Formula, Symmetry, Theory, Result
hexagonal Pt5 Sc4, "P6₃/mcm, no. 193", DFT (r2SCAN), unscreened plasma energy of free electrons 3.34 eV; least unscreened plasma energy over polarisations 3.24 eV; lowest plasmon 12.02 eV; plasmonic quality −ε1/ε2 at 633 nm 0.21; sunlight absorbed by an opaque piece 41 %; daylight through a 10 nm film 22 %
BaIr2B2, Fddd, DFT (r2SCAN), unscreened plasma energy of free electrons 2.45 eV; least unscreened plasma energy over polarisations 2.29 eV; lowest plasmon 13.05 eV; sunlight absorbed by an opaque piece 56 %; daylight through a 10 nm film 30 %; width of hyperbolic range 0.00 eV
orthorhombic Au4 Ga1 In2, "Cmcm, no. 63", DFT (r2SCAN), unscreened plasma energy of free electrons 5.23 eV; least unscreened plasma energy over polarisations 4.59 eV; lowest plasmon 8.39 eV; plasmonic quality −ε1/ε2 at 633 nm 1.1; sunlight absorbed by an opaque piece 23 %; daylight through a 10 nm film 24 %
Hf2GaAl3, R-3m, DFT (r2SCAN), unscreened plasma energy of free electrons 2.35 eV; least unscreened plasma energy over polarisations 2.27 eV; lowest plasmon 17.06 eV; sunlight absorbed by an opaque piece 42 %; daylight through a 10 nm film 15 %; width of hyperbolic range 0.00 eV